Calculated properties

| Compound | Space group | Case | Method | Unit-cell parameter a [Å] | Lattice parameter c [Å] | Average distance from the impurity site to the 12 nearest atoms [Å] | Relative variation of the volume per atom [%] |
|---|---|---|---|---|---|---|---|
| Pd3 Rh1 | I4/mmm, no. 139 | Pt_Pd center (site 1 of 2), site fraction 1/24 | r2SCAN | 3.873 | 7.870 | 2.752 | 0.021 |